1. STi2 (P63/mmc, no. 194): r2SCAN+SOC cell volume V 96.36 Å³, number of formula units Z 2
2. IrCo3Ni2 (Amm2): HSE12s (remark: doubtful: the cell isn't fully relaxed) volume of the unit cell (12 atoms) 158.7 Å³
3. Co2NiSi5Ti (P3m1, no. 156): MACE-MPA-0 (machine-learned potential) volume of the unit cell (Z = 1) 122.8 Å³
4. AlTa4 (I4/m, no. 87): PBEsol unit-cell volume 174.7 Å³, number of atoms in the cell 10
5. LiCa2NSe (P4/mmm): r2SCAN+D3(BJ)-ATM unit cell volume 90.77 Å³, number of atoms in the cell 5
6. tin dioxide (P6222, no. 180): rigid-ion Morse (force field) unit-cell volume (Z = 3) 216.3 Å³
7. CoFeNi6Pt6 (Cm, no. 8): PBEsol unit cell volume 358.5 Å³, number of atoms in the cell 28
8. As2CeLi2 (P-3m1, no. 164): r²SCAN volume of the conventional unit cell (5 atoms) 107.7 Å³, volume per atom 21.54 Å³
9. SrNiAl4 (Cmcm): r²SCAN cell volume (Z = 4) 445.4 Å³
10. Cr2MoO12Sr4W (I4/mmm, no. 139): PET-OMat-S (machine-learned potential) (remark: not the ground state) cell volume V (40 atoms) 513.9 Å³
11. gold(II) sulfate (I-4, no. 82): SOGGA cell volume V 160.7 Å³, number of formula units Z 2
12. AgIrRu4 (P3m1, no. 156): HISS volume of the conventional unit cell (Z = 1) 83.07 Å³
13. RbKSn2Sb2 (P4mm): r2SCAN+D3(BJ) cell volume V (6 atoms) 228.1 Å³
14. GeSiS4 (I-4): HSE06 unit-cell volume 281.4 Å³, number of formula units Z 2
15. Al12Ir3Ni2Rh6Ru (Fmm2, no. 42): SevenNet-l3i5 (machine-learned potential) conventional cell volume 1286 Å³, number of formula units Z 4
16. Co4Ni3Ru (Pmm2, no. 25): PBEsol cell volume (8 atoms) 86.05 Å³
17. InPt2Sn (P4/mmm, no. 123): LDA unit cell volume 70.15 Å³, number of atoms in the cell 4, volume per atom 17.54 Å³
18. PbSc2 (P4/nmm, no. 129): r²SCAN volume of the unit cell (6 atoms) 147.0 Å³
19. CaNi3Ru2 (P6/mmm, no. 191): r²SCAN volume of the unit cell (6 atoms) 90.21 Å³, volume per atom 15.04 Å³
20. SSb2Se2 (P-3m1, no. 164): rev-vdW-DF2 cell volume V 133.4 Å³, number of formula units Z 1
21. WSi2 (P6/mmm): PET-OMAD-S (machine-learned potential) cell volume V 41.04 Å³, number of atoms in the cell 3
22. O18Ru8Sr3 (C2/m, no. 12): r²SCAN unit-cell volume (58 atoms) 792.9 Å³
23. Be3Cl2F4 (C2/c, no. 15): r²SCAN unit-cell volume 530.3 Å³, number of atoms in the cell 36, volume per atom 14.73 Å³
24. GeMg2O6Sn3 (Cm, no. 8): MACE-MPA-0 (machine-learned potential) unit cell volume 427.1 Å³, number of formula units Z 2